Computed values

At the GFN1-xTB (tight binding) level, Ga2Al2As3Bi (#42) shows a unit cell volume of 836.2 Å³ and a number of formula units Z of 4. At the GGA-PBE level, CdPb2S3 (#164) shows a volume of the unit cell of 296.8 Å³ and a number of formula units Z of 2. At the r2SCAN0 level, orthoferrosilite (FeSiO3) shows a unit cell volume of 866.4 Å³ and a number of formula units Z of 16. According to GGA-PBEsol, AlIn4AsSb4 (#99) has a unit cell volume of 264.6 Å³ and a number of formula units Z of 1.